Computed values

Ga3AlP2Sb2 (Cmm2) was studied in r2SCAN, where its lowest optical-branch frequency at the BZ center (negative for an imaginary mode) equals 67.89 1/cm, its coefficient of linear expansion at 300 K averaged over the three principal axes equals 5.435 ppm/K, its Grüneisen γ(300 K) equals 0.716, its C_P(T = 300 K) equals 181.76 J/(mol K) and its standard entropy at 298.15 K equals 246.00 J/(mol K).
Within r2SCAN+U+rVV10, K3Ag2NiCl8 (P-3m1) is found to have an energy above the convex hull of 110 meV atom⁻¹, a DOS(E_F) of 0.15 per eV per atom, a bare electronic specific heat coefficient γ of 5.0 mJ/(mol K²) and a calculated density of 3.06 g/cm3.
Within PBEsol+DMFT, WVGe (P4/nmm) is found to have a linear specific heat coefficient γ of 5.148 mJ/(mol K²).
BaPdZn2Ga (P4/mmm) was studied in r2SCAN, where its energy above the convex hull equals 121 meV atom⁻¹, its cohesive energy equals 2.77 eV/atom, its DOS(E_F) equals 0.60 per eV per atom, its bare electronic specific heat coefficient γ equals 7.05 mJ/(mol K²) and its calculated density equals 6.33 g/cm3.
A (110)-oriented surface of Pt5Ni4 (I4/mmm) (film thickness 5.7 Å) was studied in PBEsol+DMFT, where its linear specific heat coefficient γ equals 94.77 mJ/(mol K²).
DyPdAs (Pnma) was studied in r2SCAN, where its energy above the convex hull equals 0.0 meV atom⁻¹, its DOS(E_F) equals 0.015 per eV per atom, its bare electronic specific heat coefficient γ equals 0.12 mJ/(mol K²) and its calculated density equals 9.97 g/cm3.
WMo3S4Te4 (P-6m2) was studied in PBEsol+DMFT, where its linear specific heat coefficient γ equals 5.00 mJ/(mol K²).
PdNiP (P-62m) (on the lattice of PdNiAs) was studied in PBEsol+DMFT, where its linear specific heat coefficient γ equals 5.589 mJ/(mol K²).